Calculated properties

PBEsol run on Cs2BiSbN2 in Cm finished: conventional cell volume = 433.5 Å³, number of formula units Z = 2, volume per atom = 36.12 Å³
r²SCAN+rVV10 run on wurtz-kesterite copper zinc silicon sulfide finished: conventional cell volume = 283.5 Å³, number of atoms in the cell = 16, volume per atom = 17.72 Å³
PBEsol run on orthorhombic ZrSi₃O₈ in Fmm2 finished: conventional cell volume = 990.0 Å³, number of atoms in the cell = 48
r2SCAN run on chalcopyrite-type CuPN₂ finished: conventional cell volume = 152.6 Å³, number of atoms in the cell = 16
HSE06 run on hexagonal CoWSb₂ in P6₃/mmc finished: conventional cell volume = 143.6 Å³, number of atoms in the cell = 8
MACE-MPA-0 (machine-learned potential) run on orthorhombic FeZnAl in Fmm2 finished: conventional cell volume = 155.5 Å³, number of formula units Z = 4
PET-OMat-S (machine-learned potential) run on tetragonal Mg₂ZnAs₂ in I4/mmm finished: conventional cell volume = 236.4 Å³, number of formula units Z = 2
r²SCAN+SOC run on trigonal HgCd₃S₂Te₂ in P3m1 finished: conventional cell volume (8 atoms) = 240.9 Å³, volume per atom = 30.11 Å³
r²SCAN+U run on cubic Ba₄Co₃O₇ in I4̄3m finished: conventional cell volume = 474.9 Å³, number of formula units Z = 2
r²SCAN+rVV10 run on tetragonal Tl₆PbCd₉Te₆F₁₄ in I4̄m2 finished: conventional cell volume = 1651 Å³, number of atoms in the cell = 72, volume per atom = 22.93 Å³
rVV10 run on rhombohedral hafnium disulfide in R3̄m finished: conventional cell volume (hexagonal axes) = 413.5 Å³, number of atoms in the cell = 18
HSE06 run on VZn in P21/m finished: conventional cell volume (4 atoms) = 54.21 Å³
r2SCAN run on tetragonal CrRu₄ in I4/m finished: conventional cell volume (Z = 2) = 132.4 Å³
PBE0 run on monoclinic CeZr₆Sn₁₆TcO₄₈ in C2/m finished: conventional cell volume = 1752 Å³, number of atoms in the cell = 144
r2SCAN run on tetragonal TiIn₂ in P4/mmm finished: conventional cell volume = 65.55 Å³, number of atoms in the cell = 3
PET-OMat-S (machine-learned potential) run on cubic W₃SiC₄ in P4̄3m finished: conventional cell volume = 99.47 Å³, number of atoms in the cell = 8, volume per atom = 12.43 Å³
r2SCAN run on monoclinic cobalt diphosphide in P2₁/c finished: conventional cell volume = 155.2 Å³, number of atoms in the cell = 12
r²SCAN+rVV10 run on monoclinic Lu₂Y₅Ni₂ in C2/c finished: conventional cell volume = 948.2 Å³, number of atoms in the cell = 36, volume per atom = 26.34 Å³
rVV10 run on monoclinic Sb₈Te₅S₇ in Pm finished: conventional cell volume = 603.5 Å³, number of formula units Z = 1
MACE-MPA-0 (machine-learned potential) run on RbVTe3 in C2221 (remark: doubtful: it relaxed to a cell whose proportions differ from the given one's by over 8%) finished: conventional cell volume (20 atoms) = 697.0 Å³, volume per atom = 34.85 Å³
r2SCAN run on orthorhombic Cu₃AsS₄ in Pmn2₁ finished: conventional cell volume = 289.4 Å³, number of formula units Z = 2
PBE run on cubic Hf₉Mn₆CoIn₁₄ in Fm3̄m finished: conventional cell volume (Z = 4) = 2405 Å³
r2SCAN run on monoclinic Au₃In₂Sn in P2₁/m finished: conventional cell volume (12 atoms) = 272.0 Å³
r2SCAN run on orthorhombic Ga₅N₃SeS₂ in Pmm2 finished: conventional cell volume = 170.9 Å³, number of formula units Z = 1